Calculated properties

nickel tin antimonide (NiSnSb) (space group #31); DFT-r2SCAN; states at Fermi level with spin-orbit coupling: 0.30 per eV per atom
intermetallic HfPt$_{5}$Zn$_{2}$ (space group #139); DFT-r2SCAN; states at Fermi level with spin-orbit coupling: 0.36 per eV per atom; cohesive energy with spin-orbit coupling: 5.17 eV/atom
palladium indium antimonide (Pd$_{3}$InSb$_{8}$) (space group #148); r²SCAN+rVV10; states at Fermi level with spin-orbit coupling: 0.44 per eV per atom
calcium gold aluminum silicide (Ca$_{2}$Au$_{2}$Al$_{6}$Si$_{3}$) (space group #107); DFT-r2SCAN; states at Fermi level with spin-orbit coupling: 0.29 per eV per atom